HSE06 hybrid DFT run on Sm2Bi4O9 (P2) finished: conventional cell volume = 262.8 Å³, number of atoms in the cell = 15, volume per atom = 17.52 Å³
r2SCAN meta-GGA run on SrSi2 (P63/mmc) finished: unit cell volume (6 atoms) = 138.8 Å³
r2SCAN meta-GGA run on CuVS2 (P6_3mc) finished: cell volume V = 122.8 Å³, number of formula units Z = 2
r2SCAN meta-GGA run on ZrZnGa2 (P4/mmm) finished: unit cell volume = 66.08 Å³, number of formula units Z = 1
SevenNet-l3i5 (machine-learned potential) run on Sc2GaN3 (P-3m1) finished: volume of the unit cell = 65.66 Å³, number of atoms in the cell = 6
r2SCAN meta-GGA run on BaSe3 (P4/mbm) finished: cell volume V = 218.7 Å³, number of formula units Z = 2
N12 run on RhAsSe (Pca2_1) finished: unit cell volume (12 atoms) = 206.4 Å³
HSE06 hybrid DFT run on ScAl2Ga2N5 (R3m) finished: unit cell volume (hexagonal axes) = 346.8 Å³, number of formula units Z = 3, volume per atom = 11.56 Å³
HSE06 hybrid DFT run on AgBr3 (R-3m) finished: conventional cell volume (hexagonal axes, 12 atoms) = 393.1 Å³
DFT (PBEsol) run on LaScSe2 (P4/mmm) finished: cell volume (Z = 1) = 96.54 Å³, volume per atom = 24.13 Å³
r²SCAN+rVV10 run on MgGa3O (Pm-3m) finished: cell volume V (5 atoms) = 85.87 Å³, volume per atom = 17.17 Å³
PET-OMat-S (machine-learned potential) run on Li2NbTaO6 (R-3) finished: cell volume (hexagonal axes, 30 atoms) = 328.6 Å³
r²SCAN+rVV10 run on Mn4Fe3Sb3 (I4/mmm) finished: conventional cell volume = 323.4 Å³, number of atoms in the cell = 20
DFT (PBEsol) run on Hf5Hg (P4/mmm) finished: unit cell volume (6 atoms) = 127.1 Å³
DFT (PBEsol) run on rutile TiO2 (P42/mnm) finished: volume of the unit cell = 62.11 Å³, number of atoms in the cell = 6
r2SCAN meta-GGA run on MnCoGe (P-62m) finished: cell volume = 113.9 Å³, number of formula units Z = 3, volume per atom = 12.66 Å³
DFT (PBEsol) run on KTiF5 (I212121) finished: volume of the conventional unit cell (Z = 4) = 438.8 Å³, volume per atom = 15.67 Å³
DFT (PBE) run on Sn4SSeTe2 (P2/m) finished: conventional cell volume = 235.9 Å³, number of atoms in the cell = 8
DFT (PBEsol) run on HoCo3B2 (P6/mmm) finished: cell volume V = 62.50 Å³, number of formula units Z = 1, volume per atom = 10.42 Å³
r²SCAN+rVV10 run on YCmSe3 (Cmcm) finished: cell volume (20 atoms) = 524.4 Å³
vdW-DF-cx run on alpha-PbO finished: unit cell volume = 81.63 Å³, number of formula units Z = 2
r2SCAN meta-GGA run on Ca8PoS7 (R-3m) finished: unit cell volume (hexagonal axes, 48 atoms) = 1169 Å³
DFT (PBEsol) run on ordered PbS0.4Te0.6 (C2/m) (remark: doubtful: it relaxed to a cell whose proportions differ from the given one's by over 8%) finished: unit cell volume = 601.7 Å³, number of atoms in the cell = 20, volume per atom = 30.08 Å³
r²SCAN+rVV10 run on AgCu3TiSe4 (P-43m) finished: cell volume (9 atoms) = 188.7 Å³
DFT (PBEsol) run on InAl2AsP2 (P3m1) finished: unit cell volume = 136.9 Å³, number of atoms in the cell = 6
DFT (PBEsol) run on TaHf2WO8 (Cmm2) finished: cell volume V (Z = 2) = 287.3 Å³
PBE+D3(BJ) run on 3R-MoSSe (R3m) finished: volume of the unit cell (hexagonal axes, Z = 3) = 164.6 Å³, volume per atom = 18.29 Å³
r2SCAN meta-GGA run on Pd2CoSn4 (C2/m) finished: volume of the unit cell (14 atoms) = 280.4 Å³, volume per atom = 20.03 Å³
AM05 run on HfZrSi (P4/nmm) finished: volume of the conventional unit cell (Z = 2) = 111.5 Å³, volume per atom = 18.58 Å³
HSE06+D3 run on TiPtSe4 (C2/m) finished: unit cell volume = 518.7 Å³, number of formula units Z = 4
DFT (PBEsol) run on zinc blende GaP finished: unit cell volume = 160.6 Å³, number of formula units Z = 4
r2SCAN meta-GGA run on Zn3Ta2O8 (C2/c) finished: unit cell volume = 638.0 Å³, number of atoms in the cell = 52